Computed values

Ca2RuH6 (No. 225) by r²SCAN → magnetic moment 0.00 μB per atom
Co2Si3P (P-4m2) by r²SCAN → theoretical E_gap 0.00 eV
RhPd4Pt5 (No. 123) by r²SCAN → average atomic basin volume of rhodium from Bader analysis 13.4 Å^3, average atomic basin volume of palladium from Bader analysis 13.9 Å^3, average atomic basin volume of platinum from Bader analysis 16.2 Å^3
ZrB12 (Fm-3m), at 300 K by r²SCAN → median mean free path of heat carriers 7.2 nm, median heat-carrier speed 6.2 km s⁻¹, median lifetime of heat-carrying phonons 1.3 ps
KClO2 (potassium chlorite) (No. 63) by r²SCAN → K 3p orbital occupancy per atom 6.0, band center ε_3p − E_VBM of occupied K states -13.14 eV, Cl 3p orbital occupancy per atom 3.5, band center ε_3p − E_VBM of occupied Cl states -6.23 eV, O 2p orbital occupancy per atom 4.7, band center ε_2p − E_VBM of occupied O states -3.91 eV
C22H34I6N2Pd2 (No. 2) by r²SCAN+rVV10 → energy above the hull (EAH) 103 meV atom⁻¹, cohesive energy E_c 4.32 eV/atom, ρ 2.81 g/cc, formation enthalpy with spin-orbit coupling -0.137 eV/atom
Pd8Si2Se (No. 12) by r²SCAN → Pd-4d N(E_F) per eV per Pd atom 0.23, Si-3p N(E_F) per eV per Si atom 0.28, Se-4p N(E_F) per eV per Se atom 0.45
As2Te2S (No. 2) by r²SCAN and r²SCAN+rVV10 → electronic dielectric constant 11.4, ε_0 − ε_∞ 2.32, index of refraction (n) 3.37, Δn 0.560, reflectivity below the band gap 0.295, electronic polarisability 27.4 Å³ per formula unit
Ti2Sn3O10 (No. 35) by r²SCAN → shear modulus μ 105 GPa, Young's modulus of elasticity 271 GPa, Poisson ratio 0.29, ρ 5.93 g/cc, modulus of hydrostatic compression 215 GPa, universal anisotropy 1.5
SrNiCu2(10-10) (No. 166), 4.7 Å thick film by r²SCAN → surface energy per unit area 1.18 J/m^2
HgPdRh2O6 (Cmmm) by r²SCAN → Fermi-level density of states 0.46 per eV per atom
CrAs3 (No. 204) by r²SCAN → theoretical E_gap 0.00 eV
AgScP2O7 (No. 5), absolute temperature 600 K by r²SCAN → 3rd-order/2nd-order force ratio in percent for thermal displacements with classical statistics 19, four-phonon scattering as a percentage of all scattering of heat-carrying phonons 30, percentage of lattice thermal conductivity from wave-like tunnelling 37
Cu2AuAl2 (No. 12) by r²SCAN → electric field gradient V_zz at Cu -2.85 ×10²¹ V/m², EFG asymmetry (Cu) 0.28, size of the Cu NMR quadrupolar coupling C_Q 15.2 MHz, Cu NQR frequency ν_NQR (highest line) 7.68 MHz, electric field gradient V_zz at Al -0.73 ×10²¹ V/m², EFG asymmetry (Al) 0.11
La2Y2Ag (No. 139) by r²SCAN → saturation magnetic polarisation J_s 0.094 T, spin polarization of the density of states at the Fermi level 28 %
Ti5CoSi2 (No. 115) by PET-OMat-S (machine-learned potential) → elastic modulus C44 38.82 GPa, ν_H 0.333, polycrystalline P-wave velocity 6.370 km s⁻¹, transverse wave speed c_T in a polycrystalline solid 3.185 km s⁻¹, elastic Debye temperature θ_D 435.5 K